Computed values

Compound  Space group  Case  Functional  Remark  Result
Zn2SiO4-II  -  cobalt dopant on a zinc site, Δμ at the growth limit of lowest defect ΔHf  r²SCAN with HSE06 band edges  -  formation energy at the VBM for charge state +2 -2.05 eV; formation energy at the VBM for charge state +1 -1.65 eV; formation energy at the VBM for charge state 0 0.16 eV; formation energy at the VBM for charge state -1 5.79 eV
BiVO4  Pbcn  O vacancy, site 8d at 0.15 0.31 0.04, in the growth that favours it most  r²SCAN with HSE06 band edges  further charges may be stable  formation energy at the VBM for charge state +2 -4.36 eV; formation energy at the VBM for charge state +1 -1.38 eV; formation energy at the VBM for charge state 0 2.28 eV
ordered In1.5Ga0.5O3  No. 206  magnesium dopant on an indium site, Δμ at the growth limit of lowest defect ΔHf  r²SCAN with HSE06 band edges  further charges may be stable  formation energy at the VBM for charge state +1 1.02 eV; formation energy at the VBM for charge state -1 3.02 eV
Er1 K1 O2  No. 166  potassium-on-erbium antisite defect, Δμ at the growth limit of lowest defect ΔHf  r²SCAN with HSE06 band edges  further charges may be stable  formation energy at the VBM for charge state -1 3.54 eV; formation energy at the VBM for charge state -2 5.32 eV